Calculated properties

r2SCAN+U ΔSCF, scaled to measurement gives CaZnS2O8 (C2/m) an est. first 4f-to-5d transition energy of Ce(III) in absorption of 3.99 eV.